Computed values

Formula & Space group & Theory & Calculated band gap [eV] \\
\hline
RbLi3TiS4 & R3m, #160 & HSEsol & 3.93 \\
CeSCl & Pbca & HSE06 & 3.10 \\
Ag$_{2}$Mg$_{2}$TeO$_{6}$ & C2/m & GW (G0W0@r2SCAN) & 3.20 \\
La$_{2}$YNpO$_{8}$ & P2/m & HSE06 & 1.91 \\
BaFeCr$_{2}$O$_{8}$ & C2/m & HSE06 & 0.98 \\
Rb2LiNF6 & Fm-3m & HSE06 & 4.09 \\
Ti2Rh6B & Fm-3m & r2SCAN & 0.00 \\
CaTaF$_{7}$ & P2$_{1}$/m & HSE06 & 7.78 \\